Computed values

perovskite BaZrS3 (space group Pnma), interstitial Zr, in the growth that favours it most by r2SCAN+rVV10 with HSE06 band edges (remark: further charges may be stable) → formation energy with Fermi level at valence band top (charge +4) -4.98 eV
Ba3(BO3)P (space group P63/mmc) by r2SCAN → vibrational free energy (50 K) 60 meV/atom, vibrational free energy (100 K) 56 meV/atom, vibrational free energy (200 K) 38 meV/atom, vibrational free energy (298 K) 12 meV/atom, vibrational free energy (600 K) -106 meV/atom, vibrational free energy (1000 K) -318 meV/atom
HfZr2Ni4Ge4 (space group Immm) by r2SCAN → permittivity at 633 nm (ε1) 5.9, permittivity at 633 nm (ε2) 21
Pd₃ZnB (space group #65) by r2SCAN → wavelength (dip in reflectance) 740 nm, reflectance (dip in reflectance) 50 %
YMg(100)/ZnGa₂O₄(100) by r2SCAN+rVV10 → shortest distance across 2.10 Å, interface dipole -1.92 eV
Dy₄Si₂O₇S₃ (space group #141) by r2SCAN → distance to the next valence band 0.00 eV
CaCo₂As₂ (space group #139) by r2SCAN → interband ε2 (3 eV) 8.0, interband ε2 (5 eV) 8.3
Fm-3m TiN(100) on F-43m TbNiSb(100) by r2SCAN+rVV10 → shortest distance across 1.86 Å, interface dipole -0.807 eV
NaSm₃SiS₇ (space group #173) by r2SCAN (remark: signs depend on the cell's orientation) → electrons' part of the Pockels coefficient (r33) -0.31 pm/V, electrons' part of the Pockels coefficient (r13) -0.07 pm/V, electrons' part of the Pockels coefficient (r41) 0.00 pm/V, electrons' part of the Pockels coefficient (r51) -0.07 pm/V
ordered CdTe₀.₂₅Se₀.₇₅ (space group #25), p-type carriers by HSE06 with spin–orbit coupling → Seebeck coefficient at 300 K (doping 1e+18 per cm³) 443 μV/K, Seebeck coefficient at 300 K (doping 1e+19 per cm³) 257 μV/K, Seebeck coefficient at 300 K (doping 1e+20 per cm³) 117 μV/K, Seebeck coefficient at 300 K (doping 1e+21 per cm³) 26 μV/K
TlCeCoF₆ (space group #163) by HSE06 → sizes of the largest moments within atomic spheres (Co) 2.66 μB, sizes of the largest moments within atomic spheres (Ce) 0.94 μB
C6H5O4N3 (space group P-1) by HSE06 → computed least direct gap 3.26 eV
CsCoScTe₃ (space group #63) by r2SCAN → Neel temperature 118 K, mean field temperature 243 K, Curie Weiss temperature -228 K, magnon bandwidth 48 meV, fastest magnon speed 30 km/s
Cu2HgSiTe3Se (space group Cm), F on Te's site, site 2a at 0.64 0 0.21, in the growth that favours it most by r2SCAN+rVV10 with HSE06 band edges (remark: further charges may be stable) → formation energy with Fermi level in mid gap 1.50 eV
Rb₂KRhCl₆ (space group #164) by r2SCAN+rVV10 → nearest neighbours (Rh–Cl) 2.36 Å, nearest neighbours (K–Cl) 3.04 Å, nearest neighbours (Rb–Cl) 3.28 Å
BaAgP (space group #187) by r2SCAN+rVV10 → bulk over shear modulus 1.67, longitudinal sound speed 4.22 km/s, transverse sound speed 2.43 km/s, mean sound speed 2.70 km/s, Debye temperature 272 K, minimum lattice thermal conductivity 0.58 W/(m K)
Ge₂SiSe₆ (space group #15) by r2SCAN with spin–orbit coupling → valence spin splitting 0.00 meV, valence spin splitting coefficient α 0.00 eV Å, conduction spin splitting 0.00 meV, conduction spin splitting coefficient α 0.00 eV Å
Sr₃La₄Te₈ (space group #12) by HSE06 → computed band gap with spin-orbit coupling 0.00 eV
Ti₅Ru₄Zn (space group #123), (101) facet, film 9.0 angstroms in thickness by r2SCAN → surface energy 2.85 J/m2
diamond (C), complex of a monovacancy and substitutional O (Va_C–O_C) by r2SCAN → transition level above valence band (+2/+1) -0.05 eV, transition level above valence band (+1/0) 1.29 eV, transition level above valence band (0/-1) 2.34 eV, transition level above valence band (-1/-2) 4.31 eV
Ni₂TiS₃ (space group #11) by r2SCAN+rVV10 → electrons per atom (filled shells, Ni 3d) 8.7, band centre from the Fermi level (filled shells, Ni 3d) -2.12 eV, electrons per atom (filled shells, Ti 3d) 2.9, band centre from the Fermi level (filled shells, Ti 3d) -2.86 eV, electrons per atom (filled shells, S 3p) 4.6, band centre from the Fermi level (filled shells, S 3p) -4.20 eV
Pd₆Au₂Ag (space group #12), (100) facet, film 8.4 angstroms in thickness by r2SCAN → work function 4.95 eV
C₆H₁₈Si₂Te (space group #15) by r2SCAN+rVV10 → band centre from the valence band top (filled shells, Te 5s) -9.88 eV, electrons per atom (filled shells, Te 5p) 4.5, band centre from the valence band top (filled shells, Te 5p) -1.13 eV
C₁₁H₁₄O₈ (space group #4) by r2SCAN+rVV10 → mean Bader basin volume (C) 6.9 Å³, mean Bader basin volume (H) 6.5 Å³, mean Bader basin volume (O) 15.7 Å³